Calculated properties

Calculations on tetragonal KGdSn2O6 (P4/mmm) with DFT (PBEsol) yield a volume of the conventional unit cell of 131.2 Å³ and a number of formula units Z of 1. Calculations on rhombohedral Na2V3SeO8 (R-3m) with PBE+U yield a volume of the unit cell (hexagonal axes, Z = 3) of 511.6 Å³. Calculations on LuScN2 (Cmmm) with DFT (r2SCAN) yield a unit cell volume (24 atoms) of 296.4 Å³. With PBE0, we obtain for monoclinic Tl2Hg3Se4 (C2/c) a volume of the unit cell (Z = 4) of 1102 Å³ and a volume per atom of 30.61 Å³.